DFT results

At the r2SCAN+rVV10 level, CrAlGeSe5 (C2/m, monoclinic) shows a calculated least direct gap of 0.50 eV.

According to HSE06, Lu2TiO5 (Cmcm) has a calculated least direct gap of 4.87 eV.

According to HSE06, Cu2ZnGeTe3Se (Cm) has a calculated least direct gap of 0.56 eV.

According to HSE06, MnV3Sb2P6O24 (P1, triclinic) has a calculated least direct gap of 1.71 eV and a calculated band gap with spin-orbit coupling of 1.69 eV.

According to HSE06, Ba4In2Te2S5 (P4/mbm) has a calculated least direct gap of 2.94 eV, a calculated band gap with spin-orbit coupling of 2.75 eV and a calculated least direct gap with spin-orbit coupling of 2.75 eV.

According to HSE06, Ag2SbBS4 (Pmn2_1, orthorhombic) has a calculated least direct gap of 2.09 eV, a calculated band gap with spin-orbit coupling of 1.88 eV and a calculated least direct gap with spin-orbit coupling of 2.04 eV.

At the HSE06 level, CeCaRb2O4 (P2/m, monoclinic) shows a calculated least direct gap of 4.09 eV and a calculated band gap with spin-orbit coupling of 3.98 eV.

According to HSE06, GaNa5Ge2 (P2_1/m, monoclinic) has a calculated least direct gap of 0.99 eV.

According to r2SCAN+U+rVV10, Mo3Ni2Cl14 (P-1, triclinic) has a calculated least direct gap of 1.23 eV.

At the HSE06 level, BiCa3P (Pm-3m, cubic) shows a calculated least direct gap of 0.62 eV, a calculated band gap with spin-orbit coupling of 0.16 eV and a calculated least direct gap with spin-orbit coupling of 0.16 eV.

According to HSE06, AlSr2O3Cl (P4/nmm, tetragonal) has a calculated least direct gap of 6.17 eV and a calculated band gap with spin-orbit coupling of 5.40 eV.

According to HSE06, KSeH (P2_1/m, monoclinic) has a calculated least direct gap of 3.80 eV, a calculated band gap with spin-orbit coupling of 3.68 eV and a calculated least direct gap with spin-orbit coupling of 3.68 eV.

At the HSE06 level, ZnNa2Si3O8 (P2_1, monoclinic) shows a calculated least direct gap of 5.86 eV, a density of 2.97 g/cm³ and an energy above competing phases of -1 meV/atom. Measurements on it find a density of 2.94 g/cm³ (monoclinic, single crystal).

At the HSE06 level, β-ZrNI shows a calculated least direct gap of 2.74 eV and a calculated band gap with spin-orbit coupling of 1.07 eV.

At the r2SCAN+rVV10 level, YTbGeBr2 (P3m1, trigonal) (remark: 4f levels left out) shows a calculated least direct gap of 0.67 eV.

According to HSE06, U3ThTl2O12 (R-3m, rhombohedral) has a calculated least direct gap of 3.84 eV, a calculated band gap with spin-orbit coupling of 3.23 eV and a calculated least direct gap with spin-orbit coupling of 3.34 eV.